Calculated properties

formula, space group, theory, result
CaTc2P2, I4/mmm, "phonons alone in PBEsol, at 300 K", mean free path of electrons at 300 K 7.3 nm
Li2BeSe2, P-4m2, r2SCAN, electronic permittivity 5.40